Computed values

Compound & Symmetry & System & Functional & Result \\
\hline
YScCu2Ge2 & P-3m1 & - & r²SCAN & bulk elastic modulus 101 GPa \\
tetragonal Sn$_{2}$Te$_{3}$ & P4/nmm, No. 129 & (110) face & r2SCAN+rVV10 & E$_{surf}$ 0.34 J m⁻² \\